orthorhombic CdHgZnSe3 (Imm2)
functional: LDA
unit cell volume (Z = 2): 308.4 Å³

tetragonal CuAuGaAlTe4 (I-4)
functional: HSE06
unit cell volume (16 atoms): 460.8 Å³
volume per atom: 28.80 Å³

hexagonal TmPtP (P-6m2)
functional: r2SCAN
volume of the conventional unit cell: 57.09 Å³
number of atoms in the cell: 3
volume per atom: 19.03 Å³

Cu16MgCd7O32 (I-4)
functional: r2SCAN+U
volume of the conventional unit cell (112 atoms): 1179 Å³

orthorhombic KInP2 (C2221)
functional: r2SCAN+rVV10
volume of the unit cell (16 atoms): 437.8 Å³
volume per atom: 27.36 Å³

trigonal HfNb2Mo3N6 (P312)
functional: LDA
unit cell volume: 123.0 Å³
number of atoms in the cell: 12

monoclinic dibismuth tritelluride (Cm)
functional: rVV10
unit-cell volume (Z = 2): 366.3 Å³

tetragonal PbSiGe2 (P-4m2)
functional: PBE
unit-cell volume (Z = 1): 108.2 Å³

tau-Ti3Ni20B6
functional: r2SCAN
conventional cell volume (116 atoms): 1133 Å³

PbBiVO5 (P-1)
functional: r2SCAN
unit cell volume: 258.6 Å³
number of atoms in the cell: 16

NaScTeSe (P3m1)
functional: r2SCAN
unit cell volume (8 atoms): 208.4 Å³
volume per atom: 26.05 Å³

PtCoCu2 (R3m)
functional: PBEsol
unit cell volume (hexagonal axes, Z = 3): 147.6 Å³

tetragonal MgHfGa2 (P4/mmm)
functional: r2SCAN
conventional cell volume: 69.92 Å³
number of formula units Z: 1

orthorhombic Cd2InSbTe2 (Pmn21)
functional: r2SCAN+rVV10
unit cell volume: 415.6 Å³
number of formula units Z: 2

monoclinic bismuth tungsten oxide (C2/m)
functional: HSE06+D3
conventional cell volume (36 atoms): 482.4 Å³
volume per atom: 13.40 Å³

tetragonal Ti3Ag4 (I4/mmm)
functional: PET-OMat-S (machine-learned potential)
volume of the unit cell: 241.1 Å³
number of atoms in the cell: 14

orthorhombic Pb2SnSTe2 (Imm2)
functional: r2SCAN
unit cell volume: 378.5 Å³
number of atoms in the cell: 12
volume per atom: 31.54 Å³

hexagonal WVC2 (P-6m2)
functional: r2SCAN
unit-cell volume (Z = 1): 39.41 Å³

tetragonal Zn4Te2SeS (P-42m)
functional: PBE
unit cell volume: 206.3 Å³
number of formula units Z: 1
volume per atom: 25.79 Å³

rhombohedral AgCuF6 (R-3)
functional: HISS
volume of the unit cell (hexagonal axes): 305.5 Å³
number of formula units Z: 3
volume per atom: 12.73 Å³

double perovskite MgLa2GeO6
functional: MACE-MPA-0 (machine-learned potential)
unit-cell volume (hexagonal axes): 361.8 Å³
number of atoms in the cell: 30

tetragonal Sr2TiRuO6 (P4/mmm)
functional: MACE-MPA-0 (machine-learned potential)
volume of the conventional unit cell (Z = 1): 124.4 Å³

hexagonal SnGe (P63mc)
functional: GFN1-xTB (tight binding)
volume of the unit cell: 113.1 Å³
number of atoms in the cell: 4
volume per atom: 28.27 Å³

tetragonal Ca2ScPt7Si3 (I-4m2)
functional: r2SCAN
unit cell volume: 453.4 Å³
number of formula units Z: 2